First-principles data

## Ac2 Np1 Rb3 Se6 (No. 12)
r2SCAN+rVV10 results
volume of the unit cell: 831.6 Å³
number of formula units Z: 2

## Cd1 Mg2 Te3 (No. 44)
SevenNet-0 (machine-learned potential) results
cell volume (12 atoms): 420.6 Å³